Computed values

We ran r2SCAN+U on CaNi2(P2O7)2 (P1, #1) and found that its C45 is -4.6 GPa, its C46 is -0.8 GPa and its C56 is -5.4 GPa.

We ran r2SCAN meta-GGA on Y2Au2Zn intermetallic (P4/mbm, #127) and found that its unscreened Drude plasma energy is 4.57 eV, its minimum unscreened ħω_p over polarizations is 4.11 eV, its energy of the lowest plasmon mode is 11.06 eV, its −ε′/ε″ (633 nm) is 0.75, its solar absorptance αs (opaque) is 37 % and its visible light transmittance of a 10 nm film is 41 %.

We ran PBE0 on a pair made of a nitrogen-on-oxygen substitution and a gallium-on-germanium substitution in argutite (germanium(IV) oxide) (remark: Ga_Ge–N_O(+4) may not be converged; Ga_Ge–N_O(+3) has rearranged away from the named sites) and found that its E(4+/3+) - E_VBM is 1.18 eV.

We ran r2SCAN+rVV10 with HSE06 band edges on TeO2 on MoTe2 (remark: this method failed a lab check: barrier for holes) and found that its VBO (MoTe2 − TeO2) is 1.57 eV.

When holes in gold hafnium telluride (Au2HfTe3) (C2/m, #12) is calculated with r2SCAN + spin-orbit coupling (remark: The undoped crystal's own electrons and holes change the coefficient by 10 μV/K or more up to 10¹⁹ per cm³ at 600 K and up to 10²⁰ at 900 K, and the second set's often at heavier doping and lower temperature too. Those values, of which some even have their sign reversed, hang on the gap, and on giving electrons and holes the same relaxation time. r2SCAN usually makes a gap too narrow. HSE06 gives these bands a gap of 0.71 eV), the maximum power factor per unit relaxation time (PF/τ) at 300 K is 9.7 ×10¹⁰ W/(m K² s), the maximum power factor per unit relaxation time (PF/τ) at 600 K is 23 ×10¹⁰ W/(m K² s) and the maximum power factor per unit relaxation time (PF/τ) at 900 K is 34 ×10¹⁰ W/(m K² s).

When BaCo2Si2O7 (C2/c) is calculated with r2SCAN+U, the zz component of the Ba electric-field-gradient tensor in its principal axis system is -10.9 ×10²¹ V/m², the asymmetry parameter of the electric field gradient at Ba is 0.85, the magnitude of CQ(Ba) is 62.3 MHz and the highest zero-field quadrupole resonance frequency of the Ba nuclei is 34.7 MHz.

When cubic perovskite BaMoO3 (double counting: following, bands: r2scan, kelvin: 600) is calculated with r2SCAN+DMFT at 600 K, the smaller of the magnetic-ion shares of the valence and conduction band edge states in DMFT, taken as 0 when no gap exists or a wide band sets it is 0.00 %.

We ran PET-OMAD-S (machine-learned potential) on Sc2InAlN4 (R-3m) and found that its E_f is -1.27 eV atom⁻¹.

We ran r2SCAN meta-GGA on sodium dichromate(VI) (Na2Cr2O7) (P-1, #2) and found that its average QTAIM atomic volume of Na is 8.7 Å^3, its average QTAIM atomic volume of Cr is 7.3 Å^3 and its average QTAIM atomic volume of O is 17.7 Å^3.

We ran r2SCAN with HSE06 band edges on Al on Ge's site in SrGeTeO6 (P312) (remark: further charges may be stable) and found that its E(0/-) - E_VBM is 1.90 eV and its E_CBM - E(0/-) is 3.23 eV.

When the neutral nitrogen vacancy in C2H5KN3O4PS (P-1, #2) (under N-rich conditions, 2i site with fractional coordinates 0.22, 0.64, 0.45) is calculated with r2SCAN+rVV10, the unrelaxed formation energy E_f is 7.16 eV and the change in total magnetic moment is 1 μ_B.

When Cu5InSi (P4/mmm) is calculated with r2SCAN meta-GGA, the ⟨q_Bader⟩(Cu) is -0.09 e, the ⟨q_Bader⟩(In) is 0.30 e and the ⟨q_Bader⟩(Si) is 0.15 e.

When an oxygen-on-arsenic substitution in MgCdSi2As4 (I-4, #82) is calculated with r2SCAN with HSE06 band edges, the N_unpaired (q = +1) is 0.00, the N_unpaired (q = 0) is 1 and the N_unpaired (q = -1) is 0.00.

We ran r2SCAN meta-GGA on Ta4Nb4NiPd3 intermetallic (I4mm, #107) (under 1.5 GPa) and found that its average volume per atom is 16.4 Å³ per atom.

We ran r2SCAN meta-GGA on RuAsPo (P21/c) and found that its average volume per atom is 21.2 Å³ per atom.

We ran DFT (PBEsol) on SrLa2Te2F4 (I4/mmm, #139) (uniaxial strain ε = +2% along [001]) and found that its calculated smallest direct gap is 0.584 eV.

When Rb2Ti4O9 (C2/m) is calculated with an optimally tuned hybrid (PBE-based), the tuned fraction of short-range exact exchange is 24.4 % and the second central moment of the Wannier function used in the tuning procedure is 1.32 Å².

When the magnesium vacancy in magnesium cadmium telluride (MgCd3Te4) (I-42m, #121) (at the defect's most favorable μ limit) is calculated with r2SCAN+rVV10 with HSE06 band edges (remark: further charges may be stable), the defect formation energy at mid-gap is 1.21 eV.

When copper osmium chloride (CuOsCl6) (C2/m, #12) is calculated with r2SCAN+U+rVV10, the E_above_hull is 14 meV/atom, the crystallographic density Dx is 4.25 g/cm3 and the formation enthalpy with spin-orbit coupling is -0.642 eV atom⁻¹.

We ran r2SCAN+rVV10 on Fm-3m Fe3Si(110) on P63/mcm Hf5Si3(10-10) and found that its work of separation W_sep is 4.03 J m⁻², its smallest cross-interface atomic separation is 2.36 Å and its work function difference (Fe3Si minus Hf5Si3) is 0.343 eV.

We ran r2SCAN+rVV10 with HSE06 band edges on Mo2C (101) (Pbcn)/KErS2 (0001) (R-3m) (remark: this method failed a lab check: a barrier's change between two metals on one substrate; 4f levels left out) and found that its barrier height ΦBn is 1.27 eV and its barrier height ΦBp is 1.93 eV.

We ran vdW-DF3-opt2 on Sc2RuNi intermetallic (P4/mmm, #123) (under 20 GPa) and found that its average volume per atom is 14.0 Å³ per atom.

When SrGe2O5 (Cmce, #64) (at 600 kelvin) is calculated with r2SCAN meta-GGA, the median MFP of heat-carrying phonons is 2.1 nm, the thermal-conductivity-weighted median phonon group velocity is 2.6 km/s and the τ_median of heat-conducting phonons is 0.93 ps.

We ran r2SCAN meta-GGA on Ba2Ag5Ge3 (P-4m2) and found that its average volume per atom is 24.0 Å³ per atom.